{"compound": "Ba3CaRuO6", "space_group": "R-3c, rhombohedral", "method": "r2SCAN", "energy above hull (E_hull) [meV atom⁻¹]": 0.0, "cohesion energy [eV per atom]": 5.45, "density ρ [g/cm³]": 6.05}